DFT results

PBEsol run on orthorhombic BiGaO4 (#65) finished: unit cell volume = 142.5 Å³, number of atoms in the cell = 12
SevenNet-0 (machine-learned potential) run on rhombohedral ordered Na0.5Li0.5NbSe3 (#155) finished: unit-cell volume (hexagonal axes, 30 atoms) = 741.2 Å³, volume per atom = 24.71 Å³
PBEsol run on monoclinic VTaO5 (#10) finished: cell volume = 174.6 Å³, number of atoms in the cell = 14
rev-vdW-DF2 run on trigonal ScGe2SbTe5 (#156) finished: volume of the unit cell = 262.5 Å³, number of formula units Z = 1, volume per atom = 29.17 Å³
rev-vdW-DF2 run on trigonal SnAl2Rh2 (#164) finished: unit cell volume (5 atoms) = 84.50 Å³
PET-OMat-S (machine-learned potential) run on monoclinic ordered Li4Au2GaAs0.5P0.5 (#6) finished: unit cell volume (16 atoms) = 241.2 Å³
PET-OMAD-S+D3(BJ) (machine-learned potential) run on trigonal Se (P3121) (remark: doubtful: it relaxed to a cell whose proportions differ from the given one's by over 8%) finished: cell volume V (3 atoms) = 67.21 Å³
PET-OMAD-S (machine-learned potential) run on tetragonal ordered Na0.5Li0.5ScTe2 (#123) finished: unit-cell volume = 203.9 Å³, number of atoms in the cell = 8, volume per atom = 25.49 Å³